| Compound | Functional | Remark | Index of refraction (n) for 633 nm light |
|---|---|---|---|
| amorphous B68H32 at 2.122 g/cm³ | r²SCAN with HSE06's shift | a learned potential made the glass; this method failed a lab check: refractive index | 3.145 |